Calculated properties

Formula & Space group & Theory & Result \\
\hline
YGa2Al3N6 & P3m1 & PET-OMat-S (machine-learned potential) & cell volume 146.0 Å³; number of formula units Z 1; volume per atom 12.17 Å³ \\
LuF3 & P63/mmc & r2SCAN & unit-cell volume 88.16 Å³; number of atoms in the cell 8; volume per atom 11.02 Å³ \\
Au3PSe4 & Pmn21 & PBEsol & conventional cell volume (Z = 2) 370.9 Å³ \\
Ga2Al & C2/m & HSE06 & conventional cell volume 104.8 Å³; number of atoms in the cell 6 \\
Pd4Ga3Si & R3 & r2SCAN & unit cell volume (hexagonal axes, 24 atoms) 349.2 Å³ \\
Mn2Ag2AlS6 & C2/m & MACE-MPA-0 (machine-learned potential) & cell volume 462.6 Å³; number of formula units Z 2 \\
BaCaZnSn & F-43m & r²SCAN+rVV10 & unit cell volume 500.7 Å³; number of atoms in the cell 16; volume per atom 31.29 Å³ \\
InBNP & Amm2 & r²SCAN+rVV10 & unit cell volume 406.8 Å³; number of formula units Z 6; volume per atom 16.95 Å³ \\
Ta2Pd2AlIn & P-4m2 & MS1 & unit cell volume 112.4 Å³; number of formula units Z 1 \\
Nd2CrO4 & I4/mmm & r2SCAN & volume of the conventional unit cell (Z = 2) 195.2 Å³ \\
Hf2SbO6 & P-1 & r2SCAN & unit cell volume 227.7 Å³; number of atoms in the cell 18 \\
Cs3SbO4 & Imm2 & PBEsol & unit-cell volume 415.0 Å³; number of formula units Z 2; volume per atom 25.94 Å³ \\